First-principles data

[GGA-PBEsol] Cs2LiGaCl6 (P4/mmm): unit cell volume (Z = 1) = 260.4 Å³
[HSE] rhombohedral In2 La1 O6 Sc1 (R3̄): unit cell volume (hexagonal axes) = 451.4 Å³, number of atoms in the cell = 30, volume per atom = 15.05 Å³
[GGA-PBEsol] CuAlSeS (Pm): unit cell volume (8 atoms) = 188.4 Å³
[optB86b-vdW] tetragonal Ga2 Ru1 V5 (P4̄m2): unit cell volume (8 atoms) = 106.2 Å³
[CHGNet 0.3.0 (machine-learned potential)] NbMoPd (P4/nmm): unit cell volume = 99.02 Å³, number of atoms in the cell = 6
[SCAN] hexagonal Bi1 P1 Sc2 (P6₃/mmc): unit cell volume (8 atoms) = 179.2 Å³
[r²SCAN] cubic Mn1 Mo2 Ti1 (F4̄3m): unit cell volume (16 atoms) = 230.0 Å³
[r²SCAN] tetragonal Pt2 Sb1 Sc2 Sn1 (P4̄m2): unit cell volume (Z = 1) = 129.0 Å³, volume per atom = 21.50 Å³
[PET-OMat-S (machine-learned potential)] Ga2Se3 (P61): unit cell volume (Z = 6) = 790.9 Å³
[r²SCAN] rhombohedral Co1 Fe3 Ge4 (R3): unit cell volume (hexagonal axes, 24 atoms) = 304.1 Å³
[r²SCAN] orthorhombic Ge1 Ru2 (Pnma): unit cell volume (12 atoms) = 165.0 Å³
[GGA-PBE] rhombohedral B6 P1 (R3̄m): unit cell volume (hexagonal axes) = 368.8 Å³, number of formula units Z = 6